Computed values

Cs2NaP (space group R3m) by r2SCAN+rVV10 → magnetic moment 0.00 μB/formula unit
CaNi2P2 (space group I4/mmm) by r2SCAN+rVV10 → net moment 0.00 μB per formula unit